DFT results

tetragonal AgAlGeTe₄ [I4̄]
functional: r2SCAN+SOC
depth of the split-off band below the valence-band maximum: 0.71 eV
SOC-induced valence-band spin splitting: 0.00 meV
k-linear spin-splitting coefficient of the valence band: 0.13 eV Å
conduction-band spin splitting: 0.00 meV
spin-splitting parameter α of the conduction band: 0.11 eV Å

MgCdSi2As4 [I-4]
functional: r2SCAN+SOC
depth of the split-off band below the valence-band maximum: 0.29 eV
SOC-induced valence-band spin splitting: 5 meV
k-linear spin-splitting coefficient of the valence band: 0.21 eV Å
conduction-band spin splitting: 0.00 meV

tetragonal Cu₂MgSnTe₄ [I4̄2m]
functional: r2SCAN+SOC
depth of the split-off band below the valence-band maximum: 0.48 eV
SOC-induced valence-band spin splitting: 10 meV
k-linear spin-splitting coefficient of the valence band: 0.25 eV Å
conduction-band spin splitting: 2 meV
spin-splitting parameter α of the conduction band: 0.31 eV Å

tetragonal Zn₂AuGaTe₄ [I4̄2m]
functional: r2SCAN+SOC
depth of the split-off band below the valence-band maximum: 0.61 eV
SOC-induced valence-band spin splitting: 0.00 meV
k-linear spin-splitting coefficient of the valence band: 0.08 eV Å
conduction-band spin splitting: 0.00 meV
spin-splitting parameter α of the conduction band: 0.34 eV Å